We ran BEEF-vdW on La3Te4 [I-43d] and found that its unit cell volume (28 atoms) is 930.2 Å³.

We ran DFT-LDA on HfSnS4 [P-3m1] and found that its cell volume (6 atoms) is 127.1 Å³ and its volume per atom is 21.19 Å³.

We ran mBEEF on NiNbTi₂ [P4/mmm] and found that its volume of the conventional unit cell (4 atoms) is 60.41 Å³.

When LiPd4SiI3 [P4/mmm] is calculated with r2SCAN+rVV10, the conventional cell volume is 208.8 Å³ and the number of formula units Z is 1.

When Ir₂Si₃ [P-3m1] is calculated with PET-OMat-S (machine-learned potential), the unit cell volume (Z = 1) is 74.09 Å³.

When Ni₃O₄ [Fd-3m] is calculated with CHGNet 0.3.0 (machine-learned potential), the volume of the conventional unit cell (Z = 8) is 574.2 Å³ and the volume per atom is 10.25 Å³.

We ran PET-OMAD-S (machine-learned potential) on HfO2 [P42/nmc] and found that its cell volume V is 65.20 Å³ and its number of atoms in the cell is 6.

We ran DFT-LDA on BiAl3O6 [R3] and found that its volume of the unit cell (hexagonal axes) is 293.1 Å³ and its number of formula units Z is 3.

We ran r2SCAN+rVV10 on Ni₂RbP₂ [C2/c] and found that its volume of the unit cell (Z = 4) is 389.4 Å³ and its volume per atom is 19.47 Å³.

We ran DFT (PBEsol) on Zn₂GePbP₄ [I-4] and found that its cell volume is 345.0 Å³ and its number of atoms in the cell is 16.

When AuNaO₂ [Cmcm] is calculated with PET-OMat-S (machine-learned potential), the unit cell volume is 256.5 Å³ and the number of formula units Z is 4.

When PbBrCl [Pnma] is calculated with HSEsol, the unit-cell volume (12 atoms) is 321.1 Å³.

When PS₂ [C2] is calculated with rVV10, the conventional cell volume (24 atoms) is 559.7 Å³.

When CrLiS₂ [I4₁/amd] is calculated with r2SCAN+rVV10, the cell volume V is 246.4 Å³ and the number of formula units Z is 4.

When SnSrSe₂ [P2₁/m] is calculated with r2SCAN+rVV10, the unit cell volume is 233.6 Å³ and the number of atoms in the cell is 8.

When HfNbSTe₃ [P3m1] is calculated with r2SCAN+rVV10, the unit cell volume (Z = 1) is 160.2 Å³ and the volume per atom is 26.70 Å³.

When TaTeS [P21/m] is calculated with r2SCAN+D4, the unit cell volume (6 atoms) is 142.7 Å³.

When SnN2S2 [C2/m] is calculated with r2SCAN+rVV10, the cell volume V is 220.4 Å³ and the number of formula units Z is 2.

We ran HSE06 hybrid DFT on Au4Ag2Bi3 [C2/m] and found that its cell volume is 399.0 Å³, its number of atoms in the cell is 18 and its volume per atom is 22.17 Å³.

We ran DFT (PBE) on GaEu [Cmcm] and found that its volume of the unit cell is 217.3 Å³ and its number of atoms in the cell is 8.

When CsNa2InCl6 [R3] is calculated with DFT-LDA, the unit cell volume (hexagonal axes, Z = 3) is 782.0 Å³ and the volume per atom is 26.07 Å³.

When LaSc3O6 [R-3] is calculated with HSE06 hybrid DFT, the volume of the conventional unit cell (hexagonal axes, 30 atoms) is 419.6 Å³ and the volume per atom is 13.99 Å³.

When BiZnPd₂ [Fm-3m] is calculated with PET-OMAD-S (machine-learned potential), the conventional cell volume (16 atoms) is 275.4 Å³ and the volume per atom is 17.21 Å³.

We ran DFT-LDA on PbSe [I4/mmm] and found that its unit-cell volume (4 atoms) is 109.6 Å³ and its volume per atom is 27.40 Å³.

When PtMgPb₃Te₅ [R3m] is calculated with PET-OMat-S (machine-learned potential), the cell volume (hexagonal axes) is 906.2 Å³ and the number of atoms in the cell is 30.

We ran PET-MAD-S 1.6 (machine-learned potential) on BaSi₂ [P6/mmm] and found that its conventional cell volume is 75.15 Å³ and its number of atoms in the cell is 3.

When SnSr₂F₈ [C2/m] is calculated with r2SCAN meta-GGA, the cell volume is 346.9 Å³ and the number of atoms in the cell is 22.

When BiZn₂S [R-3m] is calculated with DFT-LDA, the unit-cell volume (hexagonal axes) is 228.8 Å³, the number of atoms in the cell is 12 and the volume per atom is 19.06 Å³.

We ran DFT (PBE) on wurtzite InSb and found that its unit-cell volume (Z = 2) is 146.1 Å³.

We ran r2SCAN meta-GGA on Zr₁₁Lu₂C₁₂ [P-1] and found that its cell volume V is 346.2 Å³, its number of atoms in the cell is 25 and its volume per atom is 13.85 Å³.

We ran rSCAN on InBaAs [P3m1] and found that its unit cell volume is 99.42 Å³ and its number of formula units Z is 1.

When Cd2Hg2SSeTe2 [Amm2] is calculated with DFT-LDA, the unit cell volume is 473.6 Å³ and the number of formula units Z is 2.